Computed values

formula	space group	system	method	enthalpy of formation [eV/atom]	experiment
LaCa4Te5	I4/mmm	-	r2SCAN+rVV10	-1.9	-
Ga2MoTi3	P4/mmm	-	mBEEF	-0.4	-
MnCeGe	P4/nmm	-	r2SCAN	-0.6	-
Y5AsS4	Immm	-	r2SCAN	-2.2	-
BiInLa2	Cmcm	-	r2SCAN+rVV10	-0.9	-
C24H28Cl4N4O4Pt	P-1	-	r2SCAN+rVV10	-0.2	-
AlGaSb2	R3m	-	LDA	-0.1	-
PdIr3La6	P21/m	-	r2SCAN	-0.7	-
RuCuAl	Cmmm	-	r2SCAN	-0.4	-
OsCs2O4	Cmcm	-	r2SCAN+rVV10	-1.5	-
W2InLuO8	P-3m1	-	r2SCAN	-2.5	-
HeSr6Pt21Ga36	P-6	without spin polarization	r2SCAN	-0.7	-
AlB2-type LuB2	-	-	r2SCAN	-0.8	-
NaCl-type BiLa	-	-	r2SCAN	-1.3	formation enthalpy -53 kcal/mol (NaCl type)
AmLa2	R-3m	-	r2SCAN	0.0	-
Bi2SnHg	I-42d	-	r2SCAN	0.1	-
La3AsS	P21/m	-	HSE06	-1.6	-
NbULiO6	P21/c	-	r2SCAN	-3.0	-
Sb4Se4I3Cl	Cm	-	MACE-MPA-0+D3(BJ) (machine-learned potential)	-0.5	-
Li2SrMg2	R-3m	-	r2SCAN	0.0	-
MnMg4Te4Se	I-4	-	r2SCAN+rVV10	-1.0	-
MgAgCs2F6	P4/mmm	-	r2SCAN	-2.8	-
Ti3MgLa4O12	P-1	-	r2SCAN+U	-3.6	-
Mg3PbRb4F12	Im-3m	-	r2SCAN	-3.3	-